{"formula": "Ca2In3Sn3", "sg": "No. 166", "xc": "r²SCAN, harmonic, at constant volume", "harmonic heat capacity CV at 298 K (r2SCAN) [J/(mol K)]": 195.2}
{"formula": "HfTaN3", "sg": "No. 62", "xc": "r²SCAN, harmonic, at constant volume", "harmonic heat capacity CV at 298 K (r2SCAN) [J/(mol K)]": 90.5}